{"formula": "orthorhombic CaSnO₃", "xc": "DFT-r2SCAN", "effective hole mass along the crystallographic c axis [m₀]": 3.0, "a-axis hole effective mass [m₀]": 4.1, "m_h* (∥ b) [m₀]": 5.2}
{"formula": "Cu₂CdPtO₄", "sg": "Cmmm, orthorhombic", "xc": "r²SCAN+U", "E_form [eV/atom]": -0.89}
{"formula": "RuPN", "sg": "P21/c", "xc": "DFT-r2SCAN", "cell volume per atom [Å³/atom]": 11.6}
{"formula": "TiRh5As", "sg": "P4/mmm", "xc": "DFT-r2SCAN", "dip position in the reflection spectrum [nm]": 690, "dip reflectance [%]": 52}